DFT results

SrRhF6 (R-3, rhombohedral) by r²SCAN shifted to the HSE06 gap => refractive index at 589 nm (across c) 1.87, refractive index at 589 nm (along c) 1.89
Ba2Pr2Co4O11 (P2/m, monoclinic) by r²SCAN+U => elastic constant (C11) 240 GPa, elastic constant (C12) 84.4 GPa, elastic constant (C13) 81.8 GPa, elastic constant (C22) 254 GPa, elastic constant (C23) 117 GPa, elastic constant (C33) 228 GPa
SrCaRh4Sn4 (Cmmm, orthorhombic) by LDA => density of states within about 0.4 eV of the Fermi level 0.476 states/eV per atom
Cd3ZnS4 (P-43m, cubic), point defect Cd_{Zn}, growth conditions giving the lowest defect formation energy by r²SCAN with HSE06 band edges => formation energy with Fermi level in mid gap -0.02 eV
MgNi2Sn2 (Pmmn), (001) surface, ending in half a plane of Ni over MgSn by r2SCAN => work function 3.91 eV
C12H12FNO3 (P-1) by r²SCAN+rVV10 => hole mass (at 7° from [111]) 1.1 m_e, hole mass (at 23° from b) 14 m_e
RbTlB2Br8 (R-3, rhombohedral) by r²SCAN+rVV10 shifted to the HSE06 gap => refractive index at long wavelengths 1.85, electronic permittivity 3.44, refractive index at 589 nm 1.89, birefringence at long wavelengths 0.000, birefringence at 589 nm 0.001, Abbe number 32
Cu3Se2/AlGaAs2 (001) contact by r²SCAN with HSE06 band edges (remark: this method failed its lab check) => electron barrier 1.05 eV, hole barrier 0.69 eV
GaZrSbO6 (P42nm, tetragonal) by r2SCAN => electron Frohlich coupling 1.60, electron polaron binding 124 meV, electron polaron mass 0.59 m_e, hole Frohlich coupling 3.23, hole polaron binding 256 meV, hole polaron mass 3.5 m_e
Ca5Zn4 (C2/m, monoclinic), (001) surface, top layer CaZn, then CaZn, CaZn and CaZn by r2SCAN => work function 3.02 eV
HfAg2Zn3 (P6/mmm, hexagonal) by r2SCAN => electrons per atom (filled shells, Hf 5d) 3.4, band centre from the Fermi level (filled shells, Hf 5d) -2.09 eV, electrons per atom (filled shells, Ag 4d) 9.7, band centre from the Fermi level (filled shells, Ag 4d) -5.88 eV, electrons per atom (filled shells, Zn 3d) 10, band centre from the Fermi level (filled shells, Zn 3d) -7.75 eV
amorphous Nd0.8Ti0.2O1.6 in contact with Si by r²SCAN with hybrid band edges (remark: a learned potential made the glass; this method failed its lab check; 4f levels left out) => electron barrier 1.681 eV, hole barrier 2.363 eV
cuprite Cu2O (Pn-3m, cubic), Hf interstitial migration, q = +2 by r2SCAN (remark: At the lowest form or the saddle a carrier is only weakly bound, and spreads over much of the supercell; The lowest form's or the saddle's largest moves, in the smaller cell and then in HSE06, add up to over 0.8 Å, so HSE06's value is less sure; At the highest saddle the closed shell isn't the lowest electronic state) => migration barrier (in all three dimensions) 0.61 eV
Cd3PFI2 (Pm, monoclinic) by PBEsol (remark: doubtful) => mean electronic relative permittivity 5.554, long-wavelength refractive index (mean over directions) 2.357
CaBi2O4 (Imma) by r²SCAN + spin-orbit coupling => undoped Seebeck coefficient (a, 900 K) 113 μV/K, undoped Seebeck coefficient (b, 900 K) 24 μV/K, undoped Seebeck coefficient (c, 900 K) -749 μV/K
HfZrO4 (Pmn21), -3% uniaxial strain along [100] by PBEsol => lowest optical phonon at the zone centre (negative if imaginary) 98.67 cm⁻¹, mean electronic relative permittivity 6.046, long-wavelength refractive index (mean over directions) 2.459
weberite-type Ag2MgGaF7, conduction-band electrons by HSE06 + spin-orbit coupling => Seebeck coefficient at 300 K (doping 1e+18 per cm³) -415 μV/K, Seebeck coefficient at 300 K (doping 1e+19 per cm³) -224 μV/K, Seebeck coefficient at 300 K (doping 1e+20 per cm³) -74 μV/K
Ti3Ni2Au3 (P-62m, hexagonal) by r2SCAN => states at the Fermi level per eV per atom of its element (Ti 3d) 1.11, states at the Fermi level per eV per atom of its element (Ni 3d) 0.26, states at the Fermi level per eV per atom of its element (Au 5d) 0.12
Na2TiCl6 (R-3, rhombohedral) by HSE06 => calculated band gap 3.47 eV
LuIr2 (Fd-3m, cubic) by r2SCAN => superconducting gap 0.046 meV, London penetration depth 86 nm, coherence length 940 nm, Sommerfeld coefficient with phonon enhancement 5.9 mJ/(K² mol of formula units), states of both spins at Fermi level 0.59 per eV per atom, plasma energy 2.7 eV
BaWTeO5F2 (P21/c, monoclinic), point defect v_{O}, on the 4e position, fractional coordinates 0.29, 0.51, 0.41 by r²SCAN with HSE06 band edges (remark: further charges may be stable) => zero phonon line (electron capture at charge +1) 2.33 eV, relaxation energy (electron capture at charge +1) 1.36 eV, mean phonon energy (electron capture at charge +1) 47 meV, lower bound on the Huang Rhys factor (electron capture at charge +1) 28.9, classical barrier to nonradiative capture (electron capture at charge +1) 0.17 eV, emission peak if radiative (electron capture at charge +1) 0.96 eV
MgS (R3m, rhombohedral) by r2SCAN (remark: signs depend on the cell's orientation) => electrons' part of the Pockels coefficient (r33) 0.17 pm/V, electrons' part of the Pockels coefficient (r13) -0.20 pm/V, electrons' part of the Pockels coefficient (r51) -0.20 pm/V, electrons' part of the Pockels coefficient (r22) -0.17 pm/V
CaCoZnGa2 (P4/mmm, tetragonal) by r²SCAN + spin-orbit coupling => orbital moments (spins along c, Co) 0.038 μB, orbital moments (spins along a, Co) 0.034 μB
Rb3LiTl4Br8 (C2/m, monoclinic) by r²SCAN+rVV10 => electrons per atom (filled shells, Rb 4p) 6.0, band centre from the valence band top (filled shells, Rb 4p) -9.50 eV, electrons per atom (filled shells, Tl 6s) 2.0, band centre from the valence band top (filled shells, Tl 6s) -3.49 eV, electrons per atom (filled shells, Tl 6p) 0.8, electrons per atom (filled shells, Br 4p) 5.6
Y2InSn3 (Cmmm) by r2SCAN => shear modulus 29.6 GPa, Young's modulus 76.7 GPa, Poisson ratio 0.30, density 6.94 g/cm³, hydrostatic bulk modulus 61.4 GPa, universal anisotropy index 0.40
LuTaN2O (Pmc21, orthorhombic) by r2SCAN => lowest optical phonon at the zone centre (negative if imaginary) 75.44 cm⁻¹, mean electronic relative permittivity 7.715, long-wavelength refractive index (mean over directions) 2.778
Mn2Al2C3 (R-3m, rhombohedral), double counting: fixed, bands: r2scan, kelvin: 600 by r²SCAN+DMFT at 600 K with a fixed double counting => magnetic ions' share of the states at the poorer edge of the gap by DMFT, taken as 0 if there is no gap or a wide band sets it 0.00 %
La2Co2Ge2N (C2/m, monoclinic) by r²SCAN + spin-orbit coupling => orbital moments (spins along b, Co) 0.049 μB, orbital moments (spins along b, N) 0.003 μB
RbCaRhCl6 (P312, trigonal) by r²SCAN+rVV10 => electron density of states mass 12 m_e, effective density of conduction states at 300 K 1.1e+21 per cm³, distance to the next conduction band 0.02 eV, hole mass 12 m_e, hole density of states mass 19 m_e, effective density of valence states at 300 K 2e+21 per cm³
BaZnGa (Imm2) by r2SCAN => electrons per atom (filled shells, Ga 4p) 3.2, band centre from the Fermi level (filled shells, Ga 4p) -1.79 eV
Zn2TeO5 (C2/c, monoclinic) by r2SCAN => electronic permittivity 4.16, ionic permittivity 10.7, refractive index 2.04, birefringence 0.052, reflectance below the gap 0.117, electronic polarisability 10.9 Å³ per formula unit
Rb2TlAgCl4 (Cmcm, orthorhombic) by r²SCAN+rVV10 => formation energy -1.56 eV/atom